Crystal & Space group & Theory & Ta 5d partial density of states at the Fermi level per eV per Ta atom & S 3p partial density of states at the Fermi level per eV per S atom \\
\hline
hexagonal TaS2 & P6_3/mmc & r2SCAN+rVV10 & 1.22 & 0.17 \\